Calculated properties

r2SCAN+U run on V6O11F (space group Pm, No. 6) finished: net magnetic moment = 0.4 μB per atom
WC run on MoCo2(001) slab (space group Cmcm, No. 63), slab thickness = 10.2 Å finished: net magnetic moment = 0.3 μB per atom
r2SCAN meta-GGA run on BaSrZrMnO6 (space group F-43m, No. 216) (remark: not the ground state) finished: net magnetic moment = 0.3 μB per atom
r2SCAN meta-GGA run on ZnMnSnO4 (space group P4122, No. 91) finished: net magnetic moment = 0.0 μB per atom